First-principles data

| formula | space group | theory | result |
|---|---|---|---|
| PtLa2 | Pnma | DFT (r2SCAN) | resistivity × MFP, worst axis 30.5 ×10⁻¹⁶ Ω m² |
| Cu4Rh3 | I4/mmm | DFT (r2SCAN) | resistivity × MFP, worst axis 22.5 ×10⁻¹⁶ Ω m² |
| BaIrAs2 | Cmcm | DFT (r2SCAN) | resistivity × MFP, worst axis 32.3 ×10⁻¹⁶ Ω m² |
| Nb2AuSe6 | C2/m | r²SCAN+rVV10 | resistivity × MFP, worst axis 243 ×10⁻¹⁶ Ω m² |
| Zn2Au | Cmcm | DFT (r2SCAN) | resistivity × MFP, worst axis 11.1 ×10⁻¹⁶ Ω m² |
| Ba5In4 | C2/m | DFT (r2SCAN) | resistivity × MFP, worst axis 44.6 ×10⁻¹⁶ Ω m² |
| Au3Ba6N2 | I4/mmm | DFT (r2SCAN) | resistivity × MFP, worst axis 58.1 ×10⁻¹⁶ Ω m² |
| AlWZr | R-3m | DFT (r2SCAN) | resistivity × MFP, worst axis 35.2 ×10⁻¹⁶ Ω m²; degree of transport spin polarisation 15 % |
| Sc8Ag2In | C2/m | DFT (r2SCAN) | resistivity × MFP, worst axis 54.8 ×10⁻¹⁶ Ω m² |
| Sn2AlPd8 | Immm | DFT (r2SCAN) | resistivity × MFP, worst axis 17.4 ×10⁻¹⁶ Ω m² |
| VTaGeC | P63mc | DFT (r2SCAN) | resistivity × MFP, worst axis 15.1 ×10⁻¹⁶ Ω m² |
| Pd3PtAg2 | P21/m | DFT (r2SCAN) | resistivity × MFP, worst axis 16.1 ×10⁻¹⁶ Ω m² |
| Sr3Rh3Zn | Cmcm | DFT (r2SCAN) | resistivity × MFP, worst axis 51.4 ×10⁻¹⁶ Ω m² |
| LaTiIr | P4/nmm | DFT (r2SCAN) | resistivity × MFP, worst axis 10.9 ×10⁻¹⁶ Ω m² |
| Zr3NbC4 | R-3m | DFT (r2SCAN) | resistivity × MFP, worst axis 19.3 ×10⁻¹⁶ Ω m² |
| CaRhZnSi2 | I-4m2 | DFT (r2SCAN) | resistivity × MFP, worst axis 13.4 ×10⁻¹⁶ Ω m² |
| Mg6Ca7Si14 | P6/mmm | DFT (r2SCAN) | resistivity × MFP, worst axis 177 ×10⁻¹⁶ Ω m² |
| Ti3Rh5 | Pbam | DFT (r2SCAN) | resistivity × MFP, worst axis 22.7 ×10⁻¹⁶ Ω m² |
| RhLa6Sb2 | P-62m | r²SCAN+rVV10 | resistivity × MFP, worst axis 39.3 ×10⁻¹⁶ Ω m²; degree of transport spin polarisation 5 % |
| Zn4PdLa2Ge3 | P-4m2 | DFT (r2SCAN) | resistivity × MFP, worst axis 40.0 ×10⁻¹⁶ Ω m² |
| La2Au6Ga | P-3m1 | DFT (r2SCAN) | resistivity × MFP, worst axis 17.7 ×10⁻¹⁶ Ω m² |
| Al3Sr | Pmmn | DFT (r2SCAN) | resistivity × MFP, worst axis 75.2 ×10⁻¹⁶ Ω m² |
| GaIr4Mn3 | Pmmm | DFT (r2SCAN) | resistivity × MFP, worst axis 772 ×10⁻¹⁶ Ω m² |
| Ta11Ru | Immm | DFT (r2SCAN) | resistivity × MFP, worst axis 9.26 ×10⁻¹⁶ Ω m² |